Calculated properties

TaVSn in Cmcm, orthorhombic was studied in r2SCAN, where its g(EF) equals 0.58 per eV per atom.
Within PBEsol, SnMg3SeTe3 in Pmm2 is found to have a lowest Γ-point phonon frequency excluding acoustic modes (imaginary reported as negative) of 13.50 cm^-1.
Within r²SCAN+rVV10 with HSE06 band edges, Fm-3m Cu(111) on P-3m1 MgO2H2(0001) (remark: this method failed a lab check: a barrier's change between two metals on one substrate) is found to have an electron barrier height of 4.67 eV and a hole barrier height of 1.87 eV.
Within r²SCAN+rVV10 with HSE06 band edges, a Mo vacancy (V(Mo)) in magnesium tellurite molybdate (MgMoTeO₆) in P2₁2₁2, orthorhombic (Δμ at the growth limit of lowest defect ΔHf) is found to have a defect formation energy ΔHD,q (q = +2, EF = EV) of 3.27 eV, a defect formation energy ΔHD,q (q = +1, EF = EV) of 4.35 eV, a defect formation energy ΔHD,q (q = 0, EF = EV) of 5.58 eV, a defect formation energy ΔHD,q (q = -1, EF = EV) of 7.39 eV, a defect formation energy ΔHD,q (q = -2, EF = EV) of 8.98 eV and a defect formation energy ΔHD,q (q = -3, EF = EV) of 12.48 eV.
Within HSE06, a Rh₈Co(001) slab in I4/mmm, tetragonal (3.7 Å thick) (remark: not the ground state) is found to have a calculated bandgap of 0.00 eV.
Se vacancy in Cu2InAlSe4 in I-42m (in the growth that favours it most) was studied in r²SCAN with HSE06 band edges (remark: further charges may be stable), where its formation energy with the Fermi level at midgap equals 1.93 eV.
Within LDA, Ir₂Mo₂Si₃Ge in P4mm, tetragonal is found to have a formation energy per atom of -0.26 eV atom⁻¹.
Within r²SCAN+rVV10, La₄Bi₂SbSe in P2/m, monoclinic is found to have a real part of the relative permittivity at 633 nm of 9.2 and an imaginary part of the dielectric constant at a wavelength of 633 nm of 8.8.
CrPd14Sn in P4/mmm was studied in r²SCAN with spin–orbit coupling, where its spin-only saturation magnetization μ₀M_s equals 0.15 T.
CdZn₄Te₅ in P3m1, trigonal was studied in r²SCAN+rVV10, where its in-plane (ab) hole effective mass equals 0.61 m₀.
Within r2SCAN, PdIn₂ in Fm3̄m, cubic is found to have a g(EF) of 0.37 per eV per atom.
β-lutetium disilicate ((100) biaxial strain, ε = -1.5%) was studied in r2SCAN, where its lowest Γ-point phonon frequency excluding acoustic modes (imaginary reported as negative) equals 89.32 cm^-1, its direction-averaged optical dielectric constant equals 3.120 and its n∞ (orientational average) equals 1.766. In the lab, Lu2Si2O7 (C2/m) shows a refractive index of 1.74 (Ce-doped).